crystal, space group, theory, Frohlich binding (hole) [meV], Frohlich binding (electron) [meV]
ferroelectric orthorhombic ZrO2, -, DFT-r2SCAN, 257, 317
B-Ta2O5, C2/c, DFT-r2SCAN, 366, 296
cuprite (Cu2O), -, DFT-r2SCAN, 11, 10